Calculated properties

| compound | space group | method | result |
|---|---|---|---|
| FeB-type TiSi | Pnma | r2SCAN+D3(BJ)-ATM | unit cell volume (8 atoms) 116.5 Å³ |
| YFe5 | P6/mmm | SevenNet-0 (machine-learned potential) | unit cell volume 86.25 Å³; number of formula units Z 1; volume per atom 14.37 Å³ |